DFT results

ordered Si0.5Ge0.5 (space group P6_3mc, no. 186) by TM => calculated bandgap energy 0.48 eV [experiment: Si0.5Ge0.5 (alloy, amorphous): optical gap 1.45 eV (film, hydrogenated a-Si,Ge:H, about 50 at.% Ge, glow discharge, Tauc plot)]
Be4S3O (space group P-43m) by AFQMC => cohesive energy per atom 4.773 eV/atom
Au9BiCa2 (space group R-3m, no. 166) by r²SCAN => orbital-resolved DOS at EF for Ca 3d (eV⁻¹ per Ca atom) 0.21, orbital-resolved DOS at EF for Au 5d (eV⁻¹ per Au atom) 0.058, orbital-resolved DOS at EF for Bi 6s (eV⁻¹ per Bi atom) 0.013, orbital-resolved DOS at EF for Bi 6p (eV⁻¹ per Bi atom) 0.60
Ga2CrS4 (space group P-1) by r2SCAN+rVV10 => elastic tensor component C45 0.2 GPa, elastic tensor component C46 -0.7 GPa, elastic tensor component C56 0.0 GPa